DFT results

We ran DFT-r2SCAN on Li2ZnGe in P6_3/mmc, no. 194 and found that its electrons per atom (filled shells, Zn 3d) is 10, its band centre from the Fermi level (filled shells, Zn 3d) is -7.75 eV, its electrons per atom (filled shells, Ge 4s) is 1.6, its band centre from the Fermi level (filled shells, Ge 4s) is -8.89 eV, its electrons per atom (filled shells, Ge 4p) is 4.3 and its band centre from the Fermi level (filled shells, Ge 4p) is -2.56 eV.
When Ba2ScAl3O8 in P3 is calculated with revTPSS, the theoretical smallest direct gap is 4.152 eV.
We ran ensemble Monte Carlo (on r²SCAN's valleys corrected by HSE06, with an input set by hand) on SrCdOS in P6_3mc, no. 186 (bands: hse06, direction: fastest, kelvin: 300, field: 100, length: 50, height: 1.13) (remark: with an input chosen by hand) and found that its drift velocity of electrons at 100 kV/cm is 1.24 10⁷ cm/s, its mean energy of electrons at 100 kV/cm is 0.076 eV, its mean velocity of electrons over their first 50 nm at 100 kV/cm is 1.15 10⁷ cm/s and its electron mobility along the field by Monte Carlo is 190 cm²/(V s).
We ran DFT-r2SCAN on Ba4Pt3Ge in Pmm2, no. 25 and found that its mean Bader basin volume (Ba) is 29.1 Å³, its mean Bader basin volume (Pt) is 33.8 Å³ and its mean Bader basin volume (Ge) is 30.7 Å³.
We ran DFT-r2SCAN on CaIrIn4 in Cmcm, no. 63 and found that its mean Bader basin volume (Ca) is 15.0 Å³, its mean Bader basin volume (Ir) is 26.1 Å³ and its mean Bader basin volume (In) is 24.8 Å³.
We ran DFT-r2SCAN on an isolated As solute atom in Ti3VN4 in Pm-3m, no. 221 (remark: it replaces N; with a chemical potential of -2.14 eV for the replaced atom) and found that its heat of solution from its element is 3.75 eV.
We ran DFT-r2SCAN on zinc arsenate (Zn3(AsO4)2) in P2_1/c, no. 14 (for T = 300 K) and found that its cubic forces at classical thermal displacements percent of harmonic is 15, its four phonon percent of heat carrying phonons scattering is 21 and its tunnelling percent of conductivity is 36.
When BaAg2GaS4 in I222, no. 23 is calculated with DFT-r2SCAN, the field gradient Vzz (Ag) is 8.58 ×10²¹ V/m², the field gradient's asymmetry (Ag) is 0.99, the field gradient Vzz (Ba) is -3.17 ×10²¹ V/m², the field gradient's asymmetry (Ba) is 0.14, the quadrupole coupling size (Ba) is 18.1 MHz and the highest NQR line (Ba) is 9.08 MHz.
When Co2GeS4 in Fd-3m, no. 227 (for T = 300 K) is calculated with DFT-r2SCAN, the cubic forces at classical thermal displacements percent of harmonic is 21, the four phonon percent of heat carrying phonons scattering is 4 and the tunnelling percent of conductivity is 9.
When Tl2PbIn2Br6 in C2/m, no. 12 is calculated with r²SCAN+rVV10, the mean Bader charge (Tl) is 0.67 e, the mean Bader charge (Pb) is 1.18 e, the mean Bader charge (In) is 0.73 e and the mean Bader charge (Br) is -0.66 e.
When GeV3O9 in Cc, no. 9 is calculated with r²SCAN+U shifted to the HSE06 gap, the refractive index at long wavelengths is 2.17, the electronic permittivity is 4.71, the refractive index at 589 nm is 2.80, the birefringence at long wavelengths is 0.124, the birefringence at 589 nm is 0.591 and the onset of direct absorption at 1 per μm is 1.98 eV.
When Ba2RhIrZn6 in R-3m is calculated with DFT-r2SCAN, the permittivity at 633 nm (ε1) is 4.7 and the permittivity at 633 nm (ε2) is 9.1.